Simulation summary

| formula | space group | system | theory | result | lab value |
|---|---|---|---|---|---|
| rhombohedral Sc₅S₄Cl₂ | R3̄m | - | r2SCAN | formation energy -2.1 eV/atom | - |
| orthorhombic intermetallic Ti₅Ta₂Nb | Fmm2 | - | r2SCAN | cell volume per atom 18 Å³/atom | - |
| MgSc2SiO6 | R-3 | - | MACE-MPA-0 (machine-learned potential) | min. optical phonon freq. at Γ (imag. as negative) 222.4 cm^-1 | - |
| tetragonal Cu₂SrBaSe₂F₂ | P4mm | Hᵢ, at the chemical potential limit most favorable to the defect | r2SCAN with HSE06 band edges | formation energy (E_F = E_g/2) 2.18 eV | - |
| reidite (ZrSiO4) | I41/a | - | r2SCAN | density 5.15 g cm⁻³; energy above the convex hull of competing phases 69 meV per atom; cohesion energy 6.97 eV/atom | density 5.19 g/cm³ (scheelite type) |
| hexagonal calcium gold zinc arsenide Ca₂AuZn₂As₃ | P6₃/mmc | - | HSE06 | theoretical SOC-corrected band gap 0.00 eV | - |
| hexagonal NaGeN | P6₃mc | (213̄0) slab | r2SCAN | specific surface energy 0.8 J/m^2 | - |
| Ba6AlSb2 | P-62m | - | r2SCAN+rVV10 | net magnetic moment μ 0.1 μB/atom | - |
| KHf2(PO4)3 | R-3c | at 300 K | r2SCAN | lattice thermal conductivity at a crystallite size of 100 nm 1.1 W/m·K; C_V 1.91 MJ/(m³ K) | - |
| monoclinic potassium calcium thorium telluride K₂CaThTe₄ | P2/m | - | r2SCAN+rVV10 | E_hull 4 meV per atom; cohesion energy 4.13 eV/atom; density 4.86 g cm⁻³; formation energy per atom including spin-orbit coupling -1.576 eV/atom | - |
| tetragonal lanthanum platinum gold silicide La₂Pt₃AuSi₄ | P4̄m2 | - | r2SCAN | shear modulus 63.6 GPa; elastic modulus 167 GPa; negative ratio of transverse to axial strain 0.31; density 10.5 g cm⁻³; K 146 GPa; universal anisotropy 0.38 | - |
| orthorhombic intermetallic YSc₂Pb₄ | Immm | - | OFR2 | D(E) averaged from about 0.2 eV below to about 0.2 eV above E_F 0.539 states/eV per atom | - |